DFT results

LiRaSb [P6₃/mmc]; r²SCAN+rVV10; cell volume 203.5 Å³; number of formula units Z 2
Cr₅Fe₃ [Cmmm]; GGA-PBEsol; cell volume (Z = 2) 175.1 Å³